Formula & Space group & System & Functional & Result \\
\hline
Ni6PtV & #187 & - & DFT-r2SCAN & calculated band gap E_g 0.0 eV \\
FeSi-type SbZr & - & (111) face, terminated by half a plane of Sb, with 3 Zr beneath & DFT-r2SCAN & vacuum work function 3.8 eV \\